Simulation summary

We ran r²SCAN+U on CuMnAsO6 (space group P-31c) and found that its volume is 9.5 Å³/atom.
When Ge5Sc6 (space group Ibam) is calculated with r²SCAN, the unscreened plasma energy of free electrons is 1.77 eV, the least unscreened plasma energy over polarisations is 1.44 eV, the lowest plasmon is 16.18 eV, the sunlight absorbed by an opaque piece is 48 %, the daylight through a 10 nm film is 24 % and the width of hyperbolic range is 0.00 eV.
We ran r²SCAN+rVV10 on BiGeO7Ru (space group P1) and found that its density is 6.36 g/cm³, its energy above competing phases is 28 meV/atom, its cohesive energy is 4.62 eV/atom and its states at Fermi level is 0.09 per eV per atom.
We ran r²SCANh on Be15NiSe16 (space group C2/m) and found that its density is 4.59 g/cm³ and its energy above competing phases is 496 meV/atom.
When glassy GeTeSe (atomic ratio Ge:Te:Se = 24:14:62) is calculated with r²SCAN with HSE06's shift (remark: a learned potential made the glass; this method failed a lab check: Tauc gap, between like materials), the calculated Tauc gap is 1.530 eV.
When AgAsB2O6 (space group C2/c) is calculated with r²SCAN+rVV10, the electrons per atom (filled shells, Ag 4d) is 9.9, the band centre from the valence band top (filled shells, Ag 4d) is -1.96 eV, the electrons per atom (filled shells, B 2p) is 1.1, the band centre from the valence band top (filled shells, B 2p) is -6.86 eV, the electrons per atom (filled shells, As 4s) is 0.6 and the band centre from the valence band top (filled shells, As 4s) is -9.86 eV.
When Ga3Si4Sr2 (space group I4/mmm) is calculated with r²SCAN, the density is 4.29 g/cm³, the energy above competing phases is 255 meV/atom, the cohesive energy is 3.57 eV/atom and the states at Fermi level is 0.32 per eV per atom.
When C2TiV2 (space group Immm) is calculated with r²SCAN, the density is 5.22 g/cm³, the energy above competing phases is 13 meV/atom, the cohesive energy is 6.58 eV/atom and the states at Fermi level is 0.36 per eV per atom.
When the (11-20) surface of HgZn2S3 (space group R3m) (7.8 Å film) is calculated with r²SCAN, the surface ionization energy is 6.22 eV.
We ran r²SCAN on AuLuPtRh (space group Pmmm) and found that its formation energy is -0.86 eV/atom.
We ran HSE06+BSE on HgKRbTe (space group F-43m) and found that its median energy of the optical transitions is 2.593 eV.
When Ba4F2O3 (space group C2/m) is calculated with r²SCAN, the nearest neighbours (Ba–O) is 2.59 Å and the nearest neighbours (Ba–F) is 2.67 Å.